DFT results

Crystal, Symmetry, Case, Functional, Longest distance from As to its first shell of neighbours [Å], Change in volume [%]
Al4P2AsSb, Pmm2, at 0.5 GPa, r2SCAN meta-GGA, 2.456, -0.644